r2SCAN+rVV10 run on ScPtP (Pnma, no. 62) finished: calculated density = 9.60 g/cm3, energy above the convex hull of competing phases = -11 meV per atom, cohesive energy (E_coh) = 5.99 eV atom⁻¹, density of states at the Fermi energy = 0.05 per eV per atom
DFT-r2SCAN run on ScTaC₂ (C2/m, no. 12) finished: E_form = -0.81 eV atom⁻¹
DFT-PBEsol run on B₂CTe, atomically thin sheet, two layers, turned 180°, B over Te finished: electronic DOS in a window of about ±0.2 eV centered on the Fermi energy = 0.232 states/eV per atom
GW (G0W0@PBE) run on Be2C (Fm-3m), +3% biaxial strain in the (001) plane finished: calculated bandgap = 1.49 eV
optB86b-vdW run on Sc₂CBr₂ (R3̄m, no. 166) finished: energy of exfoliation = 20.1 meV Å⁻²
DFT-r2SCAN run on rock-salt TaC (Fm3̄m, no. 225) finished: intrinsic resistivity at 300 K = 19.2 micro-ohm cm [measured: resistivity = 30 μΩ cm (fcc, pyrolytic deposit)]
optB86b-vdW run on Ta2TcSbS6 (C2/m) finished: calculated density = 6.41 g/cm3, energy above the convex hull of competing phases = -8 meV per atom, density of states at the Fermi energy = 0.01 per eV per atom
PBE0@PBE run on Ba₂ClF₃ (Pn3̄m, no. 224) finished: calculated bandgap = 8.39 eV
DFT-r2SCAN run on Ti₅Si₂C₃ (R3̄m, no. 166) finished: E_form = -0.90 eV atom⁻¹
DFT-HSE06 run on InAlS₃ (Cmc2₁, no. 36) finished: magnetic moment per atom = 0.00 Bohr magnetons per atom
DFT-r2SCAN run on Ra2LuSbO6 (Fm-3m) finished: magnetic moment per atom = 0.00 Bohr magnetons per atom
DFT-PBEsol run on rock-salt AgBr (Fm-3m) finished: bulk elastic modulus = 53 GPa [measured: bulk modulus = 40.6 GPa (rock salt, single crystal, from stiffness constants)]
mBJ run on cubic BaTiO3 (Pm-3m), +5.4% shear strain between [110] and [001] finished: calculated bandgap = 2.59 eV [measured: unstrained BaTiO3 (Pm-3m): band gap = 3.41 eV (thermal gap from high-temperature equilibrium conductivity (above 600 C), conductivity minimum vs PO2)]
DFT (LDA) run on ZrSiC₂ (R3m, no. 160) finished: calculated bandgap = 0.94 eV
HSE06 with charged-cell correction run on 4H-SiC, doped with 10^20.7 cm⁻³ Al, grown at 2200 °C with anion share 1 and 10^−1 bar of hydrogen (remark: hydrogen from H2 or its compound with the anion, whichever gives it the lower chemical potential) finished: acceptor binding energy = 0.213 eV
r2SCAN+D3(BJ) run on GeS₂ (P4₂/nmc, no. 137), atomically thin sheet, 1 layer finished: cleaving energy = 0.29 J/m^2